{"compound": "Ca₃Ni₈Y", "space_group": "R3m", "method": "r2SCAN", "zz component of the Y electric-field-gradient tensor in its principal axis system [×10²¹ V/m²]": 0.20, "EFG asymmetry parameter η at the Y site": 0.00}